Calculated properties

| Compound | Symmetry | Theory | Result |
|---|---|---|---|
| Au4Sr2Ba3 | No. 12 | DFT (r2SCAN) | interband ε2 (3 eV) 0.58; interband ε2 (5 eV) 5.4 |
| Rh2CaO4 | No. 227 | DFT (r2SCAN) | electron density of states mass 3.5 m_e; effective density of conduction states at 300 K 1.6e+20 per cm³; distance to the next conduction band 0.00 eV; hole mass 3.2 m_e; hole density of states mass 7.1 m_e; effective density of valence states at 300 K 4.7e+20 per cm³ |
| Sn2MgSb2 | No. 36 | r²SCAN+rVV10 | width of hyperbolic range 0.00 eV; mean interband ε2 from 800 to 2500 nm 61 |
| Ga4Tb3Pr2 | No. 14 | r²SCAN+rVV10 | width of the hyperbolic range of photon energy 0.00 eV; chroma C* 14; lightness L* 74; redness a* 6; yellowness b* 13; least plasma energy over polarisations 1.22 eV |